* HfTiMn (Imma): r2SCAN plasma frequency 2.38 eV, rms Fermi velocity 1.90 ×10⁵ m/s, resistivity times mean free path 19.9 ×10⁻¹⁶ Ω m², lowest plasma frequency 2.13 eV, highest plasma frequency 2.72 eV, resistivity times mean free path along best axis 16.6 ×10⁻¹⁶ Ω m²
* HgIn2GaSnP5 (C2221): r²SCAN+rVV10 bulk modulus 73 GPa
* Al2H3F3 (P1): r2SCAN electronic permittivity by r2SCAN 2.52
* Rb2Au2ZrSe4 (C222): r²SCAN+rVV10 shifted to the HSE06 gap refractive index at 589 nm (along a) 2.86, refractive index at 589 nm (along b) 2.82, refractive index at 589 nm (along c) 2.84
* LaCoSn2 (Cmcm): r2SCAN field gradient Vzz (Co) -3.22 ×10²¹ V/m², field gradient's asymmetry (Co) 0.10, quadrupole coupling size (Co) 32.7 MHz, highest NQR line (Co) 6.99 MHz
* Li3RaAs2 (C2/m): r2SCAN energy above hull 10 meV/atom, cohesive energy 2.93 eV/atom, density 4.91 g/cm³, formation energy with spin-orbit coupling -0.939 eV/atom
* GaCr2O6 (P42/mnm): r²SCAN+U plasma frequency 1.39 eV, rms Fermi velocity 1.50 ×10⁵ m/s, resistivity times mean free path 41.3 ×10⁻¹⁶ Ω m², lowest plasma frequency 1.30 eV, highest plasma frequency 1.57 eV, resistivity times mean free path along best axis 34.3 ×10⁻¹⁶ Ω m²
* TiIrO4 (Cmmm): r2SCAN electrons per atom (filled shells, Ti 3d) 1.9, band centre from the Fermi level (filled shells, Ti 3d) -4.62 eV, electrons per atom (filled shells, Ir 5d) 6.7, band centre from the Fermi level (filled shells, Ir 5d) -3.42 eV, electrons per atom (filled shells, O 2p) 4.9, band centre from the Fermi level (filled shells, O 2p) -4.71 eV
* hexagonal Mn3Ge (P63/mmc), -0.75% uniaxial strain along [0001]: MACE-MPA-0 (machine-learned potential) volume 11.8 Å³ per atom
* ordered SrPt2Sb0.5As1.5 (P-4m2): r2SCAN reflectance (450 nm) 35 %, reflectance (550 nm) 46 %, reflectance (633 nm) 49 %, reflectance (650 nm) 51 %
* Ba4RhIr2O10 (Cmc21): r2SCAN site moments (Rh) 0.07 μB
* ordered CdS0.5Se0.25Te0.25 (P3m1), ε_[0001] = -2%, uniaxial: Stillinger-Weber (force field) volume 27.3 Å³ per atom